Calculated properties

- ordered Ba0.75Sr0.25Te (Cmmm, #65): r2SCAN+rVV10 vibrational entropy at 50 K 19.2 J/(mol K), vibrational entropy at 100 K 45.8 J/(mol K), vibrational entropy at 200 K 78.0 J/(mol K), vibrational entropy at 298 K 97.4 J/(mol K), vibrational entropy at 600 K 132.0 J/(mol K), vibrational entropy at 1000 K 157.4 J/(mol K)
- IrMnSnTi (F-43m, #216): r2SCAN vibrational entropy at 50 K 18.4 J/(mol K), vibrational entropy at 100 K 52.8 J/(mol K), vibrational entropy at 200 K 108.0 J/(mol K), vibrational entropy at 298 K 144.8 J/(mol K), vibrational entropy at 600 K 212.8 J/(mol K), vibrational entropy at 1000 K 263.2 J/(mol K)